formula  space group  case  method  remark  result
TiSe2  R3m  -  LDA  -  lowest zone-center optical phonon frequency (negative if imaginary) 85.20 cm⁻¹
Y2H2SeS3  Pm  uniaxial strain ε = -0.75% along [010]  r2SCAN+D3(BJ)  -  lowest zone-center optical phonon frequency (negative if imaginary) 62.73 cm⁻¹
GaNi2Ag  P4/mmm  with the lattice vectors of PdNi2Ga  HSE06  doubtful: it relaxed to a cell whose proportions differ from the given one's by over 8%  lowest zone-center optical phonon frequency (negative if imaginary) 21.01 cm⁻¹
Cu3CsS2  C2/m  with the lattice vectors of TlCu3S2  PBEsol  -  lowest zone-center optical phonon frequency (negative if imaginary) 33.28 cm⁻¹
CuBa2O2F2  I4/mmm  -  SevenNet-l3i5 (machine-learned potential)  -  lowest zone-center optical phonon frequency (negative if imaginary) 81.65 cm⁻¹
CuRu4Ta3  Pmmm  -  PBEsol  -  lowest zone-center optical phonon frequency (negative if imaginary) 77.31 cm⁻¹
Li4OI2  I4/mmm  on the lattice of Li4OBr2  r2SCAN  -  lowest zone-center optical phonon frequency (negative if imaginary) 90.14 cm⁻¹; ⟨ε∞⟩ 4.301; mean long-wavelength refractive index 2.074; optical birefringence (extraordinary minus ordinary) -0.002
La3Ag2LiO6  C2/m  -  r2SCAN+D4  -  lowest zone-center optical phonon frequency (negative if imaginary) 44.40 cm⁻¹; ⟨ε∞⟩ 4.052; mean long-wavelength refractive index 2.013
SnSr2O4  Cmce  P = 2.5 GPa  MACE-MPA-0 (machine-learned potential)  -  lowest zone-center optical phonon frequency (negative if imaginary) -32.29 cm⁻¹
In2Sc4N  I4/mmm  -  PBEsol  -  lowest zone-center optical phonon frequency (negative if imaginary) 90.29 cm⁻¹
HgPbBr2I2  C2/m  -  LDA  -  lowest zone-center optical phonon frequency (negative if imaginary) 25.77 cm⁻¹
KMgBi  P4/nmm  -  r2SCAN  -  lowest zone-center optical phonon frequency (negative if imaginary) 57.95 cm⁻¹
HfRaO3  Pm-3m  -  r2SCAN+D3(BJ)-ATM  -  lowest zone-center optical phonon frequency (negative if imaginary) 114.3 cm⁻¹; ⟨ε∞⟩ 4.404; mean long-wavelength refractive index 2.099; optical birefringence (extraordinary minus ordinary) 0.000
PtLi2K2O4  C2/m  -  r2SCAN+D3(BJ)-ATM  -  lowest zone-center optical phonon frequency (negative if imaginary) 95.30 cm⁻¹; ⟨ε∞⟩ 4.121; mean long-wavelength refractive index 2.030
AuLiZn6Pt4  I4/mmm  -  PBEsol  -  lowest zone-center optical phonon frequency (negative if imaginary) 61.45 cm⁻¹
Al5NiRu4  P4/mmm  -  PBEsol  -  lowest zone-center optical phonon frequency (negative if imaginary) 84.79 cm⁻¹; phonon-limited in-plane resistivity ρab at 300 K 9.145 uOhm cm; ρc (phonon-limited, 300 K) 17.89 uOhm cm; λ 0.324; electron MFP at 300 K 8.582 nm
ordered In1.5Ga0.5S2Te  Cm  -  r2SCAN  -  lowest zone-center optical phonon frequency (negative if imaginary) 13.11 cm⁻¹
MoNaCsCl6  P312  -1.2% (0001) biaxial strain  MACE-MPA-0 (machine-learned potential)  -  lowest zone-center optical phonon frequency (negative if imaginary) 15.88 cm⁻¹
TiVPd2Si4  P4/mmm  -  r2SCAN  -  lowest zone-center optical phonon frequency (negative if imaginary) 77.66 cm⁻¹
Cr2Sn  I4/mmm  -  PET-OMat-S (machine-learned potential)  -  lowest zone-center optical phonon frequency (negative if imaginary) 160.6 cm⁻¹
KGeAs  P63mc  -  PBEsol  -  lowest zone-center optical phonon frequency (negative if imaginary) 44.80 cm⁻¹
Mg2Si  Fm-3m  P = 1.5 GPa  PET-MAD-S 1.6 (machine-learned potential)  -  lowest zone-center optical phonon frequency (negative if imaginary) 279.4 cm⁻¹
Ar  Pm-3n  P = 3 GPa  r2SCAN+D3(BJ)  doubtful: two programs disagree under rVV10  lowest zone-center optical phonon frequency (negative if imaginary) 46.17 cm⁻¹
LiAu5  P4/mmm  -  PBEsol  -  lowest zone-center optical phonon frequency (negative if imaginary) 37.46 cm⁻¹